Computed values

crystal & symmetry & theory & result \\
\hline
TiBaLi₂O₄ & I4̄2m & HSE06 & unit cell volume (16 atoms) 212.2 Å³ \\
SnBeLiPN₄ & Pc & r2SCAN & unit-cell volume 161.4 Å³; number of atoms in the cell 16 \\
Be2Si2NAs3 & C2 & PET-OMat-S (machine-learned potential) & unit cell volume 254.2 Å³; number of formula units Z 2 \\
Ba & Im-3m & LDA & volume of the conventional unit cell (2 atoms) 107.6 Å³ \\
Bi₂Y₄S₃ & P6̄m2 & PET-OMat-S (machine-learned potential) & unit cell volume 258.1 Å³; number of formula units Z 1 \\
spinel Zr₃N₄ & - & r2SCAN & cell volume V (Z = 8) 763.3 Å³ \\
ZrNbNiSi3 & Amm2 & r2SCAN & cell volume (12 atoms) 186.7 Å³ \\
CoRhRuTa & Pmmm & PBEsol & unit cell volume 53.65 Å³; number of atoms in the cell 4 \\